Calculated properties

hexagonal La3CuSiS7 (space group P6_3) | DFT (r2SCAN) | total (electronic + ionic) dielectric constant: 14.7
monoclinic zirconium tungsten selenide ZrWSe4 (space group Cm) | r²SCAN+D3(BJ) | cell volume per atom: 22.5 A^3/atom
orthorhombic magnesium palladium platinum oxide MgPd2PtO6 (space group Cmmm), free holes | r²SCAN+SOC (remark: The undoped crystal's own electrons and holes change the coefficient by 10 μV/K or more up to 10²⁰ per cm³ at 300 K, up to 10²⁰ at 600 K and up to 10²¹ at 900 K, and the second set's often at heavier doping and lower temperature too. Those values hang on the gap, and on giving electrons and holes the same relaxation time. r2SCAN usually makes a gap too narrow. HSE06 gives these bands a gap of 0.32 eV) | absolute Seebeck coefficient S(T = 900 K) at doping level N = 1e+18 cm⁻³: 82 μV K⁻¹ | absolute Seebeck coefficient S(T = 900 K) at doping level N = 1e+19 cm⁻³: 83 μV K⁻¹ | absolute Seebeck coefficient S(T = 900 K) at doping level N = 1e+20 cm⁻³: 90 μV K⁻¹ | absolute Seebeck coefficient S(T = 900 K) at doping level N = 1e+21 cm⁻³: 101 μV K⁻¹
AgPO3 (space group P21/c), (10-1) surface, ending in O over Ag, PO2, O and P, from the bulk band edges | DFT (r2SCAN) | surface electron affinity: 4.18 eV
monoclinic C8H8N6NiS2 (space group P2_1/c) | r²SCAN+rVV10 | avg. Bader vol. (Ni): 9.5 Å3 | avg. Bader vol. (C): 10.1 Å3 | avg. Bader vol. (N): 14.2 Å3 | avg. Bader vol. (H): 5.2 Å3 | avg. Bader vol. (S): 27.3 Å3
hexagonal Zr3Ru3Ge2Si (space group P-62m) | DFT (r2SCAN) | first-neighbor distance r(Ru–Si): 2.46 Å | first-neighbor distance r(Ru–Ge): 2.63 Å | first-neighbor distance r(Zr–Ge): 2.75 Å
D019 WCo3 (space group P63/mmc), +1.5% biaxial strain in the (10-10) plane | CHGNet 0.3.0 (machine-learned potential) | lowest optical phonon frequency at Γ (imaginary shown as negative): 80.21 cm-1
ZrTiCoIr (space group F-43m) | DFT (r2SCAN) | per-atom electron population of the occupied Zr(4d) states: 3.2 | EF-referenced center of mass of the occupied Zr 4d partial DOS: -3.14 eV | per-atom electron population of the occupied Ti(3d) states: 2.8 | EF-referenced center of mass of the occupied Ti 3d partial DOS: -2.44 eV | per-atom electron population of the occupied Co(3d) states: 7.8 | EF-referenced center of mass of the occupied Co 3d partial DOS: -2.64 eV